formula & symmetry & theory & result & experiment \\
\hline
orthorhombic CaIrY2 & Pnma & r²SCAN & density ρ 6.18 g/cc; formation energy with respect to competing phases 89 meV per atom; crystal binding energy relative to isolated atoms 4.85 eV atom⁻¹; electronic DOS g(EF) 0.85 per eV per atom & - \\
HfFeRu4Ge2 & I41/amd & r2SCAN+rVV10 & density ρ 11.64 g/cc; formation energy with respect to competing phases 4 meV per atom; crystal binding energy relative to isolated atoms 6.29 eV atom⁻¹; electronic DOS g(EF) 0.20 per eV per atom & - \\
monoclinic BrClN2Ti2 & Pc & r2SCAN+rVV10 & density ρ 3.00 g/cc; formation energy with respect to competing phases 163 meV per atom; crystal binding energy relative to isolated atoms 5.30 eV atom⁻¹ & - \\
cubic FeO2Rb & Fd-3m & r2SCAN+U & density ρ 3.78 g/cc; formation energy with respect to competing phases 82 meV per atom & - \\
SrP2 & P21/c & r²SCAN & density ρ 3.38 g/cc; formation energy with respect to competing phases -1 meV per atom; crystal binding energy relative to isolated atoms 3.81 eV atom⁻¹ & - \\
monoclinic Fe2Na3O6 & C2/m & r²SCAN & density ρ 3.83 g/cc; formation energy with respect to competing phases 38 meV per atom; crystal binding energy relative to isolated atoms 4.26 eV atom⁻¹ & - \\
tetragonal CdTe2Zn & I-42d & r²SCAN & density ρ 5.67 g/cc; formation energy with respect to competing phases 4 meV per atom; crystal binding energy relative to isolated atoms 2.33 eV atom⁻¹ & - \\
Zr3Ga5 & Cmcm & r²SCAN & density ρ 7.28 g/cc; formation energy with respect to competing phases -4 meV per atom; crystal binding energy relative to isolated atoms 4.58 eV atom⁻¹; electronic DOS g(EF) 0.34 per eV per atom & - \\
ZrCoPH & P4/nmm & r²SCAN & density ρ 6.74 g/cc; crystal binding energy relative to isolated atoms 4.91 eV atom⁻¹; electronic DOS g(EF) 0.25 per eV per atom & - \\
hexagonal O13S3Si2 & P6_322 & r²SCAN & density ρ 1.97 g/cc; crystal binding energy relative to isolated atoms 4.81 eV atom⁻¹ & - \\
hexagonal Ca2Ga2I & P6_3/mmc & r2SCAN+rVV10 & density ρ 4.30 g/cc; formation energy with respect to competing phases -34 meV per atom; crystal binding energy relative to isolated atoms 3.38 eV atom⁻¹; electronic DOS g(EF) 0.23 per eV per atom & - \\
orthorhombic Ag2MnS4Sn & Pmn2_1 & r²SCAN & density ρ 4.55 g/cc; formation energy with respect to competing phases 6 meV per atom; crystal binding energy relative to isolated atoms 3.53 eV atom⁻¹ & density = 4.574 g/cm³ (agmantinite, orthorhombic, calculated from X-ray cell) \\